formula  space group  case  method  remark  energy cost of swapping two nearby atoms [eV]
SrSe3  P-421m  paired Se-on-Sr and Sr-on-Se antisites, charge: 0  r2SCAN+rVV10  ends as another defect, in which an exchanged atom lies far from the site that it was given  2.45
Ba5Ti2N6  P-1  paired Ba-on-Ti and Ti-on-Ba antisites, charge: 0  DFT-r2SCAN  -  2.71
lanthanum oxysulphate  C2/c  paired O-on-S and S-on-O antisites, charge: 0  DFT-r2SCAN  -  12.01
double perovskite Eu2HoTaO6  -  paired Eu-on-Ho and Ho-on-Eu antisites, charge: 0  DFT-r2SCAN  -  1.42
Sb3O2F5  P2/c  paired F-on-O and O-on-F antisites, charge: 0  r2SCAN+rVV10  -  0.37
Cu2HgSiSe4  Pmn21  paired Cu-on-Hg and Hg-on-Cu antisites, charge: 0  DFT-r2SCAN  -  0.32
alpha-BaZn2As2  Pnma  paired As-on-Zn and Zn-on-As antisites, charge: 0  DFT-r2SCAN  -  3.19
Sr2ScGaO5  Ima2  Ga and Sc on each other's sites, charge: 0  DFT-r2SCAN  -  1.01